Formula  Space group  Theory  Calculated VBM–CBM gap [eV]
rubinite (Ca$_3$Ti$_2$Si$_3$O$_{12}$)  -  HSE06  3.12
C$_8$H$_{14}$CaCl$_2$N$_6$O$_4$  P$\bar{1}$, triclinic  HSE06  4.87